Computed values

We ran PET-OMat-S (machine-learned potential) on HfN₃Zr₂ in P3̄m1, trigonal and found that its unit cell volume is 71.88 Å³, its number of formula units Z is 1 and its volume per atom is 11.98 Å³.

When BrI₃In₂KNa in Pm, monoclinic is calculated with PET-OMAD-S (machine-learned potential), the unit cell volume is 301.6 Å³ and the number of atoms in the cell is 8.